DFT results

Task: estimate the r2SCAN meta-GGA result for Au4In3Sb3 (gold indium antimonide) (space group P3m1) (biaxially strained by -2% in the (0001) plane).
Answer: V/N 23.8 Å3/atom